When GaN2Y (space group P-4m2) is calculated with PBE, the lowest optical phonon at the zone centre (negative if imaginary) is 160.0 cm⁻¹, the mean electronic relative permittivity is 7.132 and the long-wavelength refractive index (mean over directions) is 2.671.